Simulation summary

* K3Hg4F12 (potassium mercury fluoride) (space group Im-3): DFT (r2SCAN) mercury 5d density of states at the Fermi energy per eV per mercury atom 0.51, fluorine 2p density of states at the Fermi energy per eV per fluorine atom 0.30
* Ni-Rh-Pt compound NiRh2Pt9 (space group P4/mmm): r2SCAN+SOC spin magnetization 0.44 T
* Ca3TeS2 (space group P-3m1), CB electrons: HSE06+SOC highest power factor normalised by the relaxation time at 300 K 10 ×10¹⁰ W/(m K² s), highest power factor normalised by the relaxation time at 600 K 28 ×10¹⁰ W/(m K² s), highest power factor normalised by the relaxation time at 900 K 51 ×10¹⁰ W/(m K² s)
* Bi2Te2Cl (space group C2/m): r2SCAN+rVV10 DOS(EF) (with SOC) 0.22 per eV per atom
* Sr0.3Ba2.7V2O8 (space group R-3m), random mixed crystal: hybrid DFT (HSE06) calculated bandgap 5.37 eV
* GaCrVO6 (gallium chromium vanadium oxide) (space group P42nm): r2SCAN+U Vzz(Ga) -1.05 ×10²¹ V/m², Ga-site field-gradient asymmetry parameter 0.80, size of the Ga NMR quadrupolar coupling CQ 4.34 MHz, highest nuclear quadrupole resonance frequency of gallium 2.39 MHz, Vzz(Cr) -6.47 ×10²¹ V/m², Cr-site field-gradient asymmetry parameter 0.84
* Sc2MgAg (space group P4/mmm): DFT (r2SCAN) 3d-projected electron count per Sc site in the occupied bands 2.0, Sc 3d-band center vs. EF (occupied states) -1.26 eV, 4d-projected electron count per Ag site in the occupied bands 9.7, Ag 4d-band center vs. EF (occupied states) -5.13 eV
* La2VPt3Si4 (lanthanum vanadium platinum silicide) (space group P-4m2): DFT (r2SCAN) average Bader volume per La atom 20.3 Å³, average Bader volume per V atom 12.6 Å³, average Bader volume per Pt atom 24.3 Å³, average Bader volume per Si atom 14.5 Å³